{"formula": "NiYSiN", "sg": "No. 129", "xc": "r2SCAN meta-GGA", "mean Bader charge (Y) [e]": 1.92, "mean Bader charge (Ni) [e]": -0.60, "mean Bader charge (Si) [e]": 0.86, "mean Bader charge (N) [e]": -2.18}
{"formula": "Ag2CeGe2", "sg": "No. 139", "xc": "r2SCAN meta-GGA", "mean Bader charge (Ce) [e]": 1.54, "mean Bader charge (Ag) [e]": -0.24, "mean Bader charge (Ge) [e]": -0.53}
{"formula": "Cu3La3Si", "sg": "No. 12", "xc": "r2SCAN meta-GGA", "mean Bader charge (La) [e]": 1.27, "mean Bader charge (Cu) [e]": -0.92, "mean Bader charge (Si) [e]": -1.05}
{"formula": "FrCm(SO4)2", "sg": "No. 147", "xc": "r2SCAN meta-GGA", "mean Bader charge (Fr) [e]": 0.95, "mean Bader charge (Cm) [e]": 2.32, "mean Bader charge (S) [e]": 4.10, "mean Bader charge (O) [e]": -1.43}